First-principles data

Formula; Space group; Theory; Theoretical E_gap [eV]
Na3TlNp2Te6; #12; HSE06; 0.00
YAgGa; #12; BEEF-vdW; 0.00